Simulation summary

| Compound | Symmetry | Case | Theory | Defect formation energy at the valence band maximum (q = +1) [eV] | Defect formation energy at the valence band maximum (q = 0) [eV] |
|---|---|---|---|---|---|
| KNa₂O(OH) | I4mm | Mg on the Na site, defect formation energy minimized over growth conditions | r²SCAN with HSE06 band edges | -1.71 | 2.09 |